Calculated properties

When Sn<sub>6</sub>Mg<sub>5</sub>Y<sub>4</sub> (Cmc2<sub>1</sub>) is calculated with r2SCAN, the energy above hull is 14 meV/atom, the cohesive energy is 3.55 eV/atom, the states at Fermi level is 0.10 per eV per atom, the unenhanced Sommerfeld coefficient is 3.6 mJ/(mol K²), the density is 5.01 g/cm³ and the formation energy with spin-orbit coupling is -0.574 eV/atom.
We ran r2SCAN on SnCu<sub>3</sub>La<sub>2</sub> (Fmmm) and found that its energy above hull is 88 meV/atom, its cohesive energy is 4.16 eV/atom, its states at Fermi level is 0.69 per eV per atom, its unenhanced Sommerfeld coefficient is 9.66 mJ/(mol K²), its density is 6.98 g/cm³ and its formation energy with spin-orbit coupling is -0.364 eV/atom.
We ran r2SCAN on Mn<sub>2</sub>ScB<sub>4</sub> (Immm) and found that its energy above hull is 64 meV/atom, its cohesive energy is 5.63 eV/atom, its states at Fermi level is 0.28 per eV per atom, its unenhanced Sommerfeld coefficient is 4.62 mJ/(mol K²) and its density is 5.12 g/cm³.
When Co<sub>2</sub>TaMg (Fm-3m) is calculated with r2SCAN, the energy above hull is 13 meV/atom, the cohesive energy is 4.87 eV/atom, the states at Fermi level is 0.28 per eV per atom, the unenhanced Sommerfeld coefficient is 2.68 mJ/(mol K²), the density is 9.76 g/cm³ and the formation energy with spin-orbit coupling is -0.093 eV/atom.
We ran r2SCAN on PdNi<sub>2</sub>Y<sub>3</sub> (P4/mmm) and found that its energy above hull is 55 meV/atom, its cohesive energy is 4.80 eV/atom, its states at Fermi level is 0.64 per eV per atom, its unenhanced Sommerfeld coefficient is 9.06 mJ/(mol K²) and its density is 6.83 g/cm³.
When Y4N3 (R-3m) is calculated with r²SCAN+rVV10, the energy above hull is 20 meV/atom, the cohesive energy is 6.26 eV/atom, the states at Fermi level is 0.22 per eV per atom, the unenhanced Sommerfeld coefficient is 3.64 mJ/(mol K²) and the density is 5.48 g/cm³.
When HfRhAu (P4/nmm) is calculated with r2SCAN, the energy above hull is 53 meV/atom, the cohesive energy is 5.80 eV/atom, the states at Fermi level is 0.51 per eV per atom, the unenhanced Sommerfeld coefficient is 3.60 mJ/(mol K²), the density is 15.27 g/cm³ and the formation energy with spin-orbit coupling is -0.740 eV/atom.
When Al<sub>7</sub>Rh<sub>2</sub>Mg<sub>3</sub> (C2/c) is calculated with r2SCAN, the energy above hull is 33 meV/atom, the cohesive energy is 3.87 eV/atom, the states at Fermi level is 0.30 per eV per atom, the unenhanced Sommerfeld coefficient is 8.4 mJ/(mol K²) and the density is 3.65 g/cm³.
When VPdAu6 (P4/mmm) is calculated with r2SCAN, the energy above hull is 58 meV/atom, the cohesive energy is 3.72 eV/atom, the states at Fermi level is 0.58 per eV per atom, the unenhanced Sommerfeld coefficient is 10.96 mJ/(mol K²), the density is 16.39 g/cm³ and the formation energy with spin-orbit coupling is -0.068 eV/atom.
When In<sub>9</sub>Ba<sub>19</sub>N<sub>9</sub> (C2/m) is calculated with r²SCAN+rVV10, the energy above hull is 8 meV/atom, the cohesive energy is 3.62 eV/atom, the states at Fermi level is 0.31 per eV per atom, the unenhanced Sommerfeld coefficient is 27.0 mJ/(mol K²) and the density is 5.53 g/cm³.
We ran r2SCAN on Ti2AuSn (I4/mmm) and found that its energy above hull is 0.0 meV/atom, its cohesive energy is 4.48 eV/atom, its states at Fermi level is 0.24 per eV per atom, its unenhanced Sommerfeld coefficient is 2.32 mJ/(mol K²), its density is 9.51 g/cm³ and its formation energy with spin-orbit coupling is -0.482 eV/atom.
When Au<sub>4</sub>Cr (I4/m) is calculated with r2SCAN, the energy above hull is 0.0 meV/atom, the cohesive energy is 3.52 eV/atom, the states at Fermi level is 0.25 per eV per atom, the unenhanced Sommerfeld coefficient is 2.95 mJ/(mol K²), the density is 16.35 g/cm³ and the formation energy with spin-orbit coupling is -0.089 eV/atom.